Be2Zn3CdSe2Te4 [C2] | vdW-DF2 | heat of formation -0.50 eV atom⁻¹
orthorhombic SO2 [#41] | r²SCAN+rVV10 | heat of formation -1.07 eV atom⁻¹
monoclinic Cs2RbTl3Br6 [#12] | r²SCAN+rVV10 | heat of formation -1.45 eV atom⁻¹
monoclinic Sn2TiSe3Te3 [#8] | r²SCAN+rVV10 | heat of formation -0.50 eV atom⁻¹
orthorhombic NiZnAs [#31] | PET-OMat-S (machine-learned potential) | heat of formation -0.16 eV atom⁻¹
cubic FeCo10B3 [#225] | DFT (r2SCAN) | heat of formation -0.08 eV atom⁻¹
tetragonal Y2RePt3Si4 [#115] | r²SCAN+rVV10 | heat of formation -1.05 eV atom⁻¹
Cm(SO4)(OH) [P21/c] | DFT (r2SCAN) | heat of formation -2.20 eV atom⁻¹
Pb2HfOS3 [Immm] | MS1 | heat of formation -1.26 eV atom⁻¹
tetragonal BaCe2FeS5 [#140] | DFT (r2SCAN) | heat of formation -2.04 eV atom⁻¹
rhombohedral GaAl6P4As3 [#160] | BEEF-vdW (remark: doubtful: it includes the strain energy of another functional's geometry) | heat of formation -0.54 eV atom⁻¹
monoclinic Cd2SnSe3S [#8], Cm-ordered, unlike-pair fraction 50% | PET-OMAD-S (machine-learned potential) | heat of formation -0.42 eV atom⁻¹
tetragonal Nb2Co2Pd [#127] | DFT (r2SCAN) | heat of formation -0.16 eV atom⁻¹
triclinic Tl6NpCl12 [#2] | r²SCAN+U | heat of formation -1.36 eV atom⁻¹
rhombohedral SrTiF6 [#166] | DFT (r2SCAN) | heat of formation -3.93 eV atom⁻¹
CaCu4Zn4 [I4/m] | hybrid DFT (HSE06) (remark: doubtful: it includes the strain energy of another functional's geometry) | heat of formation -0.07 eV atom⁻¹
monoclinic K3La2SmS6 [#12] | r²SCAN+rVV10 | heat of formation -2.19 eV atom⁻¹
monoclinic Pd2V8O15 [#15] | DFT (r2SCAN) | heat of formation -2.25 eV atom⁻¹
monoclinic Na3AlTe3 [#12] | r²SCAN+rVV10 | heat of formation -0.93 eV atom⁻¹
Na3NbSe4 [I-43m] | DFT-LDA (remark: doubtful: it includes the strain energy of another functional's geometry) | heat of formation -0.92 eV atom⁻¹
cubic Ti6Ir7Ga16 [#225] | DFT (r2SCAN) | heat of formation -0.55 eV atom⁻¹
NbRuRhGa [I-4m2] | DFT (r2SCAN) | heat of formation -0.58 eV atom⁻¹
triclinic In2AlGaS4 [#1] | DFT-LDA | heat of formation -0.76 eV atom⁻¹
monoclinic NaCrSi2O6 [#15] | rev-vdW-DF2 | heat of formation -2.59 eV atom⁻¹
monoclinic BaSrIn2Se5 [#14] | DFT (r2SCAN) | heat of formation -1.48 eV atom⁻¹
tetragonal HgSn2Bi2 [#139] | r²SCAN+rVV10 | heat of formation 0.17 eV atom⁻¹
monoclinic Y3Au7Ga4 [#12] | DFT (r2SCAN) | heat of formation -0.68 eV atom⁻¹
tetragonal Ni5GeSn [#123] | DFT (r2SCAN) | heat of formation -0.13 eV atom⁻¹
CuPdP2O7 [C2/c] | r²SCAN+U | heat of formation -1.83 eV atom⁻¹
triclinic NaSr4GdYAl(BO3)6 [#1] | DFT (r2SCAN) | heat of formation -3.09 eV atom⁻¹
rhombohedral RbAg2RhF6 [#148] | WC | heat of formation -1.64 eV atom⁻¹
tetragonal Ba3CdO [#140] | r²SCAN+rVV10 | heat of formation -1.28 eV atom⁻¹